K2MgH3F in No. 71, (001) slab, film thickness 13.3 Å by HSE06 => film thickness t from the outermost nuclear positions 10.76 Å, shortest interatomic distance d_min 1.998 Å